Computed values

As measured, CuCr2O4 (spinel) has a Curie-Weiss temperature of -600 K.
Q: What does PBE force theorem give for copper chromite in I41/amd (transition: Curie)?
A: The Curie–Weiss temperature from the magnetic force theorem is 93 K.

In experiments on CsNiCl3 (P63/mmc), the Curie-Weiss temperature is -69 K (magnetic susceptibility).
Task: estimate the PBE force theorem result for cesium nickel chloride in P63/mmc (transition: Néel).
Answer: Curie–Weiss temperature from the magnetic force theorem -64 K

Task: estimate the PBE force theorem result for Fe6GaAl in P4/mmm (transition: Curie).
Answer: Curie–Weiss temperature from the magnetic force theorem 1733 K, magnon bandwidth from the magnetic force theorem 539 meV and spin-wave stiffness constant (magnetic force theorem) 538 meV Å²

Q: What does PBE force theorem give for K5Co3O8 in I-4 (transition: Curie)?
A: The Curie–Weiss temperature from the magnetic force theorem is -560 K.

Measurements on Rb2MnF5 (P4/mmm) find a Curie-Weiss temperature of -400 K (magnetic susceptibility).
Q: What does PBE force theorem give for Rb2MnF5 in P4/mmm (transition: Néel)?
A: The Curie–Weiss temperature from the magnetic force theorem is -339 K.

Task: estimate the PBE force theorem result for YCo5 in Cmmm (transition: Curie).
Answer: Curie–Weiss temperature from the magnetic force theorem 1294 K, magnon bandwidth from the magnetic force theorem 675 meV and spin-wave stiffness constant (magnetic force theorem) 658 meV Å²

Task: estimate the PBE force theorem result for Mg3Mn2TiO6 in C2 (transition: Curie).
Answer: Curie–Weiss temperature from the magnetic force theorem -485 K

Q: What does PBE force theorem give for Fe7ZnC in I-4m2 (transition: Curie)?
A: The Curie–Weiss temperature from the magnetic force theorem is 1526 K, the magnon bandwidth from the magnetic force theorem is 642 meV and the spin-wave stiffness constant (magnetic force theorem) is 369 meV Å².

Task: estimate the PBE force theorem result for Ti2Mn4Au3 in P4/nmm (transition: Néel).
Answer: Curie–Weiss temperature from the magnetic force theorem -883 K, magnon bandwidth from the magnetic force theorem 250 meV and spin-wave velocity (magnetic force theorem) 48.9 km/s

Task: estimate the PBE force theorem result for Ni8H in Fm-3m (transition: Curie).
Answer: Curie–Weiss temperature from the magnetic force theorem 336 K, magnon bandwidth from the magnetic force theorem 438 meV and spin-wave stiffness constant (magnetic force theorem) 666 meV Å²

Q: What does PBE force theorem give for YFe2Co3 in P6/mmm (transition: Curie)?
A: The Curie–Weiss temperature from the magnetic force theorem is 1725 K, the magnon bandwidth from the magnetic force theorem is 725 meV and the spin-wave stiffness constant (magnetic force theorem) is 662 meV Å².

Task: estimate the PBE force theorem result for LiMgMn6O8 in Fm-3m (transition: Curie).
Answer: Curie–Weiss temperature from the magnetic force theorem -978 K